{"formula": "Sn3Se2I2", "sg": "C2/m", "xc": "r2SCAN+rVV10", "calculated band gap [eV]": 0.68}